Computed values

TaZrTlO₆ (P4₂nm)
functional: r2SCAN meta-GGA
number of electrons in occupied 5d states per Ta atom: 2.3
Ta 5d-band center vs. VBM (occupied states): -3.75 eV
number of electrons in occupied 2p states per O atom: 4.9
O 2p-band center vs. VBM (occupied states): -2.36 eV

ordered SnSe₀.₇₅S₀.₂₅ (Pm)
functional: r2SCAN+rVV10
average Bader charge of Sn: 0.91 e
average Bader charge of Se: -0.88 e
average Bader charge of S: -1.01 e

cubic SrO (100)/orthorhombic Sr₃GeO (010) interface
functional: r2SCAN+rVV10
closest atomic contact across the interface: 2.38 Å
dipole-induced potential shift at the interface: -1.00 eV

Na3LaP2 (P-3m1)
functional: r2SCAN meta-GGA
shortest Na–P distance: 2.78 Å
Na–Na nearest-neighbor distance: 2.91 Å
shortest La–P distance: 3.15 Å

AgPd₃Sr₆ (P2₁/m)
functional: r2SCAN meta-GGA
⟨V_Bader⟩(Sr): 27.4 Å³
⟨V_Bader⟩(Pd): 45.0 Å³
⟨V_Bader⟩(Ag): 46.8 Å³

BaGaN (Pmma)
functional: r2SCAN+rVV10
electric field gradient (EFG) Vzz at barium nuclei: 1.10 ×10²¹ V/m²
ηQ(Ba): 0.75
modulus of the barium nuclear quadrupole coupling e²Qq/h: 6.27 MHz
position of the highest-frequency peak in the barium NQR spectrum: 3.42 MHz
electric field gradient (EFG) Vzz at gallium nuclei: 14.9 ×10²¹ V/m²
ηQ(Ga): 0.18

MoTl₃F₆ (C2/m)
functional: r2SCAN+U
formation energy: -2.31 eV atom⁻¹

Cu₀.₅Ni₀.₅WO₄ (P2/c), random solid solution
functional: r2SCAN+U
formation energy: -1.83 eV atom⁻¹

brenkite (Ca₂CO₃F₂)
functional: r2SCAN meta-GGA
ν of the strongest IR band: 1450 cm⁻¹
highest infrared intensity among the vibrational modes: 1138 km/mol
total intensity of the IR-active modes: 4256 km/mol
max. polar LO freq.: 1569 cm⁻¹

BaNi2Al (Pmmn)
functional: r2SCAN meta-GGA
DOS at EF: 0.43 per eV per atom

InZn₃Pd₁₂ (P4/mmm)
functional: r2SCAN meta-GGA
wavelength of the reflectance dip: 740 nm
dip reflectivity R_dip: 59 %

chalcopyrite magnesium germanium diarsenide, Ge_{Mg}
functional: HSE06 hybrid DFT
PL band width W(300 K) for hole capture by the +1 state: 0.28 eV

LuBiO3 (Pnma), (100) surface, 9.1 Å film
functional: GGA-PBEsol
conduction band minimum below the vacuum level: 3.36 eV

In2AlNSb2 (P3m1), at 6 GPa
functional: GGA-PBEsol
V/N: 23.3 Å³ per atom

Ag2ZnSiSe2S2 (Pc)
functional: GGA-PBEsol
remark: doubtful
average ε∞: 7.547
static refractive index n(0) averaged over directions: 2.747

In₃Pd₂Ca₃Ge (P6̄2m)
functional: r2SCAN meta-GGA
remark: metallic, and in good metals electrons carry most of the heat
K/μ: 1.98
longitudinal sound velocity: 4.11 km/s
transverse sound velocity: 2.26 km/s
mean acoustic wave velocity: 2.52 km/s
Debye characteristic temperature: 263 K
minimal lattice thermal conductivity (k_min): 0.59 W/(m K)